Computed values

Ag4Au8Si [Pmm2]
functional: r2SCAN meta-GGA
states at the Fermi level: 0.27 per eV per atom

KNaTeBr6 [P312]
functional: DFT-LDA
elastic constant C33: 23.08 GPa
elastic constant C44: 5.53 GPa
Poisson's ratio (Hill average): 0.432
longitudinal speed of sound in a polycrystal: 2.375 km/s
transverse speed of sound in a polycrystal: 0.823 km/s
elastic Debye temperature: 87.55 K

Rb3MnIn3Br8 [R-3m]
functional: r2SCAN+U+rVV10
mean spins with what they induce (Mn): 5 μB

RuCo3 [P-6m2], (11-20) surface plane, t_film = 7.7 Å
functional: r2SCAN meta-GGA
remark: doubtful: it includes the strain energy of another functional's geometry
surface energy: 2.38 J/m2

VAlO3 [P2_1/m], (010) surface plane, t_film = 12.2 Å
functional: DFT (PBEsol)
remark: not the ground state; doubtful: the cell isn't fully relaxed
calculated band gap: 0.00 eV

Cu(100)/Bi2SiO5(100) stack
functional: r2SCAN+rVV10
remark: this method failed a lab check: work of separation
work of separation: 1.26 J/m²

TiMo3B4 [Pmm2]
functional: DFT (PBEsol)
lowest optical phonon at the zone centre (negative if imaginary): 164.7 cm⁻¹
electron-phonon coupling constant λ: 0.416
electrons' mean free path at 300 K: 7.227 nm

Mg2ThSiN4 [P3_121]
functional: DD-RSH-CAM with spin-orbit coupling
calculated excess of the least direct gap over the band gap by DD-RSH-CAM: 0.03 eV

Sb3Se2 [R-3m], (0001) in-plane biaxial strain of -1.2%
functional: HSE06 hybrid DFT
lowest optical phonon at the zone centre (negative if imaginary): 32.76 cm⁻¹

FeNiCo6Al4 [Pmmm], 2/2 SL
functional: DFT (PBEsol)
density of states within about 0.4 eV of the Fermi level: 0.696 states/eV per atom
spin polarisation near the Fermi level: -30.01 %
largest spin moment on one atom: 2.717 μB

YRuH5 [Immm]
functional: r2SCAN + SOC
valence spin splitting: 0.00 meV
valence spin splitting coefficient α: 0.00 eV Å
conduction spin splitting: 0.00 meV
conduction spin splitting coefficient α: 0.00 eV Å

Ta2VSe6 [C2/m]
functional: r2SCAN+rVV10
energy of formation: -0.93 eV/atom

Cd2SnSTeSe [Cmcm]
functional: r2SCAN meta-GGA
volume: 25.1 Å³/atom

La2FeAuC [P4/mmm]
functional: r2SCAN meta-GGA
volume: 21.7 Å³/atom

rhombohedral BaTiO3, +1.5% axial strain along [11-20] at fixed cross-section
functional: r2SCAN meta-GGA
energy relative to the unstrained cell: 1.980 meV/atom
uniaxial stress, positive in tension: 3.685 GPa

MnAlBr5 [C2/c]
functional: HSE06 hybrid DFT
sizes of the largest moments within atomic spheres (Mn): 4.51 μB

Sr2CoPdO5 [Cmc2_1]
functional: r2SCAN+U
shear modulus: 47.4 GPa
Young's modulus: 118 GPa
Poisson ratio: 0.25
density: 5.98 g/cm³
hydrostatic bulk modulus: 75.2 GPa
universal anisotropy index: 1.3

Sc4In2O9 [P-3c1], N at the O position, 6f (0.31, 0, 0.25), growth limit minimizing the defect's ΔH_f
functional: r2SCAN with HSE06 band edges
remark: further charges may be stable
formation energy with Fermi level at valence band top (charge +3): -0.93 eV
formation energy with Fermi level at valence band top (charge +2): 0.25 eV
formation energy with Fermi level at valence band top (charge +1): 1.96 eV
formation energy with Fermi level at valence band top (charge 0): 3.28 eV
formation energy with Fermi level at valence band top (charge -1): 5.47 eV

BaLaAuTeSe2 [Cmcm], electrons as charge carriers
functional: r2SCAN + SOC
Seebeck coefficient at 300 K (doping 1e+18 per cm³): -524 μV/K
Seebeck coefficient at 300 K (doping 1e+19 per cm³): -328 μV/K
Seebeck coefficient at 300 K (doping 1e+20 per cm³): -149 μV/K
Seebeck coefficient at 300 K (doping 1e+21 per cm³): -33 μV/K

La6NSe3S2 [C2/m]
functional: r2SCAN+rVV10
mean Bader charge (La): 1.56 e
mean Bader charge (N): -1.91 e
mean Bader charge (Se): -1.42 e
mean Bader charge (S): -1.59 e

V2Co3 [Cmcm]
functional: DFT (PBEsol)
bulk modulus: 239 GPa

ordered Sr1.25Ca0.75Si [Pm], electrons as charge carriers
functional: HSE06 + SOC
Seebeck coefficient at 300 K (doping 1e+18 per cm³): -354 μV/K
Seebeck coefficient at 300 K (doping 1e+19 per cm³): -169 μV/K
Seebeck coefficient at 300 K (doping 1e+20 per cm³): -50 μV/K
Seebeck coefficient at 300 K (doping 1e+21 per cm³): -34 μV/K

ThS2(100)/InP(110) stack
functional: r2SCAN+rVV10
work of separation: 0.447 J/m²
shortest distance across: 2.10 Å

TlBaF5 [Pbcm]
functional: HSE06 hybrid DFT
calculated least direct gap: 4.94 eV

single-layer WSSe (S side down) supported on AuAl2(111)
functional: r2SCAN+rVV10 with HSE06 band edges
remark: this method failed a lab check: a barrier's change between two contacts, against spectra
electron barrier: 0.447 eV
hole barrier: 1.483 eV

rock-salt MgO, Al–F complex (Al_Mg–F_O)
functional: PBE0
transition level above valence band (+2/0): 6.30 eV

SrGeF6 [Fm-3m], holes
functional: r2SCAN + SOC
remark: The holes are so heavy that they may hop rather than move in bands, which the calculation assumes
Seebeck coefficient at 300 K (doping 1e+18 per cm³): 856 μV/K
Seebeck coefficient at 300 K (doping 1e+19 per cm³): 658 μV/K
Seebeck coefficient at 300 K (doping 1e+20 per cm³): 459 μV/K
Seebeck coefficient at 300 K (doping 1e+21 per cm³): 260 μV/K

Sr6GaSi2 [Immm]
functional: r2SCAN meta-GGA
nearest neighbours (Si–Si): 2.41 Å
nearest neighbours (Sr–Si): 3.19 Å
nearest neighbours (Sr–Ga): 3.43 Å

CaLaPdSi2 [C2/m]
functional: r2SCAN meta-GGA
bulk modulus: 75 GPa

Cu4SnP10 [R3m]
functional: r2SCAN meta-GGA
remark: signs depend on the cell's orientation
electrons' part of the Pockels coefficient (r13): -0.81 pm/V
electrons' part of the Pockels coefficient (r22): -2.13 pm/V
electrons' part of the Pockels coefficient (r51): -0.88 pm/V
electrons' part of the Pockels coefficient (r33): -1.30 pm/V

ZnIn2SnF6 [R-3]
functional: r2SCAN meta-GGA
electron density of states mass: 1.9 m_e
effective density of conduction states at 300 K: 6.6e+19 per cm³
distance to the next conduction band: 0.93 eV
hole mass: 1.4 m_e
hole density of states mass: 7.2 m_e
effective density of valence states at 300 K: 4.9e+20 per cm³

ScPd5Al4 [P4/mmm]
functional: DFT (PBEsol)
lowest optical phonon at the zone centre (negative if imaginary): 59.75 cm⁻¹
resistivity from phonons at 300 K (in the basal plane): 12.12 μΩ cm
resistivity from phonons at 300 K (along c): 18.36 μΩ cm
electron-phonon coupling constant λ: 0.535
electrons' mean free path at 300 K: 9.248 nm